Simulation summary

Q: What does r2SCAN give for CoAsTe (space group Pbca)?
A: The unit-cell volume is 436.6 Å³, the number of formula units Z is 8 and the volume per atom is 18.19 Å³.